DFT results

TiZnGa$_2$ (space group P4/mmm) | HSE06 | conventional cell volume (Z = 1) 60.07 Å³
BaCuCrS$_3$ (space group P2$_1$/m) | PBEsol | cell volume V (Z = 2) 233.0 Å³
Fe4Pt15Cu (space group P4/mmm) | r²SCAN | conventional cell volume (20 atoms) 292.2 Å³ | volume per atom 14.61 Å³
GdFe$_3$O$_6$ (space group P2$_1$/c) | r²SCAN | conventional cell volume (Z = 8) 884.8 Å³
SrHfS$_3$ (space group I4/mcm) | MS0 | conventional cell volume (20 atoms) 470.0 Å³ | volume per atom 23.50 Å³
AgCuZn$_2$ (space group Pmmn) | PET-OMat-S (machine-learned potential) | unit cell volume (8 atoms) 116.9 Å³ | volume per atom 14.61 Å³
Ca$_2$SnO$_4$ (space group Pbam) | r2SCAN+rVV10 | unit-cell volume 180.6 Å³ | number of atoms in the cell 14 | volume per atom 12.90 Å³
MgNi$_3$Si$_2$ (space group P6$_3$/mmc) | PBEsol | volume of the conventional unit cell (12 atoms) 145.8 Å³
GaB$_3$P$_4$ (space group Amm2) | r²SCAN | unit cell volume 230.9 Å³ | number of atoms in the cell 16
HfSnSe$_4$ (space group Cmmm) | CHGNet 0.3.0 (machine-learned potential) | cell volume V (Z = 2) 335.0 Å³ | volume per atom 27.92 Å³
Pd$_2$AgAs (space group Cmcm) | r²SCAN | unit cell volume 261.0 Å³ | number of formula units Z 4
CrB$_2$O$_4$ (space group C2/c) | r2SCAN+U | volume of the unit cell 233.0 Å³ | number of formula units Z 4